Computed values

We ran r²SCAN on HoNi6Pt24Pb [Pm-3m] (remark: 4f moments left out) and found that its magnetic moment per formula unit is 3.12 μB. When AlCrCl6 [#5] is calculated with r²SCAN+U (remark: the magnetic order is undecided), the magnetic moment per formula unit is 3.00 μB. We ran r²SCAN on YNi5Si3 [Cmcm] and found that its magnetic moment per formula unit is 0.00 μB. When Cs8K8Pb15IrCl48 [P1] is calculated with r²SCAN+rVV10 (remark: the magnetic order is undecided), the magnetic moment per formula unit is 1.00 μB.